First-principles data

With r2SCAN with HSE06 band edges, we obtain for an AlFe/a-Al2O3 stack (remark: a learned potential made the glass; doubtful) a Schottky barrier to the valence band of 4.73 eV.

Calculations on crystalline Mo3VN4 on amorphous HfO2 with r2SCAN with HSE06 band edges (remark: a learned potential made the glass; doubtful) yield a Schottky barrier to the valence band of 4.03 eV.

With r2SCAN with HSE06 band edges, we obtain for a largely disordered TlZn/a-ZrO2 stack, with 7 interfacial O atoms per nm² (remark: a learned potential made the glass; doubtful) a Schottky barrier to the valence band of 3.001 eV.

With r2SCAN with hybrid band edges, we obtain for a-SrO on a GaN substrate (remark: a learned potential made the glass) a hole barrier height of 0.114 eV.

Calculations on a crystalline W3YC4/a-Al2O3 stack, with 7 interfacial O atoms per nm² with r2SCAN with HSE06 band edges (remark: a learned potential made the glass; doubtful) yield a Schottky barrier to the valence band of 4.067 eV.

With r2SCAN with hybrid band edges, we obtain for a-Al0.9Ga0.1O1.09N0.27 on a GaN substrate (remark: a learned potential made the glass) a hole barrier height of 0.648 eV.

Calculations on largely disordered YZr on amorphous ZrO2 with 4.5 O/nm² between them with r2SCAN with HSE06 band edges (remark: a learned potential made the glass; doubtful) yield a Schottky barrier to the valence band of 4.321 eV.

With r2SCAN with hybrid band edges, we obtain for a-Ca0.7La0.3O1.15 on a GaN substrate (remark: a learned potential made the glass) a hole barrier height of 0.518 eV.